According to WC, Fe2TaGe (space group Fm-3m) (remark: other calculations of this phase find no net moment) has a M_tot of 1.0 μB per formula unit.
According to r2SCAN meta-GGA, La3YSi4O13 (space group P-1) has a M_tot of 0.00 μB per formula unit.
At the r2SCAN meta-GGA level, Ti2TaC3 (space group Pnma) shows a M_tot of 0.00 μB per formula unit.
According to r2SCAN meta-GGA, HfGe3 (space group I4/mmm) has a M_tot of 0.00 μB per formula unit.
At the r2SCAN+U level, CoSnO3 (space group R3c) shows a M_tot of 0.00 μB per formula unit.
At the r2SCAN meta-GGA level, Sc5As2Se (space group P4/nmm) (remark: the magnetic order is undecided) shows a M_tot of 0.7 μB per formula unit.
At the r2SCAN meta-GGA level, VNiSi (space group F-43m) (remark: another spin order may be lower) shows a M_tot of 0.99 μB per formula unit.
According to r2SCAN meta-GGA, BaNi2Al2O7 (space group P-1) has a M_tot of 0.00 μB per formula unit.
According to HSE06 hybrid DFT, Zn2Sc3SbS8 (space group R-3m) has a M_tot of 0.00 μB per formula unit.
At the r2SCAN meta-GGA level, TaB2Se4 (space group P3m1) (remark: the magnetic order is undecided) shows a M_tot of 0.72 μB per formula unit.
According to r2SCAN+rVV10, Sc3Sb2Se (space group Immm) has a M_tot of 0.00 μB per formula unit.
According to r2SCAN meta-GGA, Ce4NiPbSb3 (space group Immm) has a M_tot of 0.58 μB per formula unit.